{"compound": "Ba2GeAsP", "space_group": "P21/m, #11", "method": "r2SCAN+rVV10", "number of 5p electrons per barium atom in filled states": 6.0, "normalized first moment of the occupied Ba 5p projected density of states about EF [eV]": -13.67, "number of 4s electrons per germanium atom in filled states": 1.5, "normalized first moment of the occupied Ge 4s projected density of states about EF [eV]": -8.70, "number of 4p electrons per germanium atom in filled states": 3.0, "number of 4s electrons per arsenic atom in filled states": 1.7}
{"compound": "Bi2ClF5", "space_group": "P21/m, #11", "method": "an optimally tuned hybrid (PBE-based, with a spin-orbit correction)", "computed energy difference ΔEg between the smallest direct and fundamental band gaps using the optimally tuned (OT) hybrid [eV]": 0.10}
{"compound": "CuRu2O6", "space_group": "P-1", "method": "r2SCAN+U", "modulus of rigidity [GPa]": 26, "elastic modulus [GPa]": 73}
{"compound": "USbAsO6", "system": "2D sheet", "method": "MGGAC", "remark": "doubtful", "electron affinity χ [eV]": 4.76}
{"compound": "MgMnB14", "space_group": "Imma", "method": "r2SCAN", "energy above the convex hull [meV atom⁻¹]": 32, "energy of cohesion [eV/atom]": 5.85, "density ρ [g/cm³]": 3.06}
{"compound": "C10H12O2S4W", "space_group": "P-1, #2", "method": "r2SCAN + SOC", "magnitude of the valence-band spin splitting [meV]": 0.00, "VB spin-splitting coefficient α [eV Å]": 0.00, "energy separation of the spin-split conduction bands [meV]": 0.00, "spin-splitting parameter α of the conduction band [eV Å]": 0.00}
{"compound": "Pb6O4(BO3)(NO3)", "space_group": "Pmmn", "method": "r2SCAN+rVV10 shifted to the HSE06 gap", "static refractive index n(0)": 2.13, "electronic part of the relative permittivity (εel)": 4.52, "refractive index at 589 nm": 2.20, "static electronic birefringence": 0.135, "589 nm birefringence": 0.158, "Vd": 20}
{"compound": "NaPb2IO6", "space_group": "Pa-3", "method": "r2SCAN", "bulk modulus B0 [GPa]": 56}
{"compound": "Ca2GeB2O7", "space_group": "P-421m, #113", "method": "r2SCAN", "remark": "signs depend on the cell's orientation", "Pockels tensor component r63 [pm/V]": -0.11, "Pockels tensor component r41 [pm/V]": -0.08}
{"compound": "glassy 66.7In2O3-33.3SiO2 (mol%)", "method": "r2SCAN+rVV10", "remark": "a learned potential made the glass; this method failed its lab check; its conductivities tend to be low", "thermal conductivity (Allen-Feldman, 300 K) [W/(m K)]": 0.677, "heat diffusivity at 300 K [mm²/s]": 0.288}
{"compound": "Ca2MgS3", "space_group": "Cc", "system": "on the lattice of Ca2MgSe3", "method": "PBEsol", "minimum optical phonon frequency ω_min at the Γ point (imaginary modes negative) [1/cm]": 68.08, "orientationally averaged electronic relative permittivity εr,∞": 3.790, "isotropically averaged refractive index n(λ → ∞)": 1.947}
{"compound": "Ba3Hf2O7", "space_group": "I4/mmm", "system": "Nb on Hf's site", "method": "r2SCAN with HSE06 band edges", "remark": "further charges may be stable", "(-1/0) defect level above the top of the valence band [eV]": 4.49, "(-2/-1) defect level above the top of the valence band [eV]": 4.83}